Mg2CdO3 (P-3m1) | DFT-PBEsol | volume of the unit cell (6 atoms) 63.30 Å³ | volume per atom 10.55 Å³
ZrTa3C4 (Cmmm, no. 65) | MS2 | volume of the unit cell (Z = 2) 182.5 Å³ | volume per atom 11.41 Å³
WVHfC2 (R3m, no. 160) | DFT-PBE | volume of the unit cell (hexagonal axes, Z = 3) 182.0 Å³
Bi4Sc5Te (I4/mmm, no. 139) | PET-OMat-S (machine-learned potential) | volume of the unit cell (Z = 2) 543.0 Å³ | volume per atom 27.15 Å³
FeAlO3 (C2/m) | r2SCAN+U | volume of the unit cell 794.4 Å³ | number of atoms in the cell 80
IrPtGeSi (P21/m) | DFT-PBEsol | volume of the unit cell (Z = 2) 121.1 Å³
Pt4NbSe8Te2 (P3m1, no. 156) | rVV10 | volume of the unit cell 349.3 Å³ | number of atoms in the cell 15
GaCuSr (P63/mmc, no. 194) | r2SCAN+D3(BJ)-ATM | volume of the unit cell (Z = 2) 140.1 Å³ | volume per atom 23.35 Å³
Cd5S4Se (Cm) | DFT-PBEsol | volume of the unit cell (20 atoms) 506.8 Å³ | volume per atom 25.34 Å³
NiCdSe2 (R3m, no. 160) | PET-OMat-S (machine-learned potential) | volume of the unit cell (hexagonal axes) 285.1 Å³ | number of formula units Z 3 | volume per atom 23.76 Å³
NbTi3N2 (Cmcm, no. 63) | DFT (r2SCAN) | volume of the unit cell (24 atoms) 302.9 Å³
CdZn3Ge2Si2O12 (P1, no. 1) | DFT (r2SCAN) | volume of the unit cell (20 atoms) 181.3 Å³